DFT results

Formula; Symmetry; Case; Theory; Remark; Result
TaRu (101) [P4/mmm] grown on CdSe (110) [F-43m]; -; -; r2SCAN+rVV10; this method failed a lab check: work of separation; work of separation 1.83 J/m^2
BaAg6As2; P4/mmm; -; DFT-r2SCAN; -; "Ba-5d N(EF) per eV per Ba atom 0.18; Ag-4d N(EF) per eV per Ag atom 0.049; As-4s N(EF) per eV per As atom 0.033; As-4p N(EF) per eV per As atom 0.46"
Sc5Zn4Al; P4/mmm; (101) surface, 13.0 Å film; DFT-r2SCAN; -; WF 3.63 eV
AgNb3F18; R-3; -; r2SCAN+rVV10; the magnetic order is undecided; "maximum local magnetic moment 1.00 Bohr magnetons; spontaneous magnetization 0.08 T; energy advantage of parallel spin alignment over the best alternative arrangement 0.0 meV per magnetic atom"
Mo2FeBe2; P4/mbm; -; DFT-r2SCAN; -; ΔEf -0.10 eV atom⁻¹
CaSn2Te3; Immm; (0 1 0)-oriented surface, slab thickness = 9.4 Å; HSE03; -; calculated E_gap 0.86 eV
Ti3Ga2Al3; Pmmm; -; DFT-r2SCAN; -; "Ti-3d N(EF) per eV per Ti atom 0.90; Ga-4s N(EF) per eV per Ga atom 0.009; Ga-4p N(EF) per eV per Ga atom 0.11; Al-3p N(EF) per eV per Al atom 0.13"
glassy SiO2; -; B_Si, mean of the sampled sites, EF = Ev, relative to elemental Si and α-rhombohedral B; DFT-r2SCAN; "the same calculation in HSE06 failed its lab check; a learned potential made the glass"; "formation energy E^f[X^q] at q = 0 4.37 eV; formation energy E^f[X^q] at q = -1 5.94 eV"
Cd4MnSe4Te; I-4; -; DFT-PBEsol; -; ΔEf -0.46 eV atom⁻¹
Ca4InO5; I4/m; -; DFT-PBEsol; -; magnetic moment 0.00 μ_B/atom
cubic perovskite BaNbO3; Pm-3m; -; PBEsol+DMFT at 600 K; -; magnetic-ion contribution to the states at the poorer edge of the DMFT gap (0 if there is no gap or a wide band sets it) 0.00 %
In4Al3Sb6As; R3m; -; r2SCAN+D3(BJ)-ATM; -; ΔEf -0.21 eV atom⁻¹
DyPdAs; Pnma; -; DFT-r2SCAN; -; bulk modulus 117 GPa
Sr3Pd3Al; C2/m; -; DFT-r2SCAN; -; "Sr-4d N(EF) per eV per Sr atom 0.39; Pd-4d N(EF) per eV per Pd atom 0.15; Al-3p N(EF) per eV per Al atom 0.69"
Li8N2Se; I41md; conduction electrons; r2SCAN + spin-orbit coupling; -; "S at carrier concentration 1e+18 cm⁻³ and T = 600 K -455 μV K⁻¹; S at carrier concentration 1e+19 cm⁻³ and T = 600 K -262 μV K⁻¹; S at carrier concentration 1e+20 cm⁻³ and T = 600 K -105 μV K⁻¹; S at carrier concentration 1e+21 cm⁻³ and T = 600 K -83 μV K⁻¹"
La3Pt7Si4; C2/m; -; DFT-r2SCAN; -; "La-5d N(EF) per eV per La atom 0.35; La-4f N(EF) per eV per La atom 0.046; Pt-5d N(EF) per eV per Pt atom 0.22; Si-3p N(EF) per eV per Si atom 0.27"